Calculated properties

Q: What does r2SCAN+rVV10 give for sulfuric anhydride [P2_1/c, No. 14]?
A: The density is 2.62 g/cm³, the energy above competing phases is -205 meV/atom and the cohesive energy is 4.07 eV/atom.
Measurements on it find a density of 2.42 g/cm³ (asbestos-like form). Measurements on SO3 (phase not stated) find a cohesive energy of 1480.8 kJ/mol (298 K).

Q: What does DFT (PBE) give for Li12Cu5Al3 [Pmm2] (no spin)?
A: The volume is 15.8 Å³ per atom.